DFT results

With r2SCAN (on a learned potential's structures, which DFT didn't relax again where its forces were small, with any size correction from that potential's own relaxations), we obtain for SrSbF7 in P-1 (ion: F, by: vacancy, directions: 1) a migration barrier for F by vacancies along the easiest path of 0.36 eV.